Formula & Space group & Theory & Volume of the conventional unit cell (16 atoms) [Å³] \\
\hline
tetragonal ordered Sc2Hf0.5Zr0.5In & I4/mmm & DFT-LDA & 340.9 \\